Calculated properties

## GeSi9 (space group Cm)
GFN1-xTB (tight binding) results
cell volume V (20 atoms): 444.2 Å³

## CaCoSi$_2$ (space group No. 63)
PBEsol results
cell volume V (16 atoms): 260.6 Å³
volume per atom: 16.29 Å³

## AuGa$_3$ (space group No. 223)
PBEsol results
cell volume V: 140.0 Å³
number of atoms in the cell: 8
volume per atom: 17.50 Å³

## Hf$_3$ZnN (space group No. 63)
r2SCAN+rVV10 results
cell volume V: 322.8 Å³
number of atoms in the cell: 20
volume per atom: 16.14 Å³